First-principles data

Within DFT (PBEsol), BaSrNiSbO6 (F-43m) (-1% biaxial strain in the (001) plane) is found to have a volume per atom of 12.2 Å³/atom.